Calculated properties

Q: What does r2SCAN+D3(BJ) give for AsOF (Pna21)?
A: The lattice parameter c is 4.325 Å, the calculated density is 3.641 g/cc and the mean nearest-neighbor separation is 1.770 Å.

Task: estimate the GGA-PBEsol result for Fe<sub>2</sub>Co<sub>2</sub>Ni (#160) (-1.2% biaxial strain in the (0001) plane) (remark: doubtful).
Answer: lattice parameter c 30.70 Å

Task: estimate the r²SCAN result for Cu2HgSnTe4 (I-42m) (+1.5% biaxial strain in the (100) plane).
Answer: lattice parameter c 12.55 Å, calculated density 6.485 g/cc, mean nearest-neighbor separation 2.653 Å, smallest first-neighbour distance of copper 2.591 Å, distance from copper to the furthest atom in its first coordination sphere 2.592 Å and strain along the (100) plane normal -1.865 %
As measured, unstrained Cu2HgSnTe4 (tetragonal, I-42m) has c = 12.263 Å and a density of 6.66 g/cm³ (directly measured density).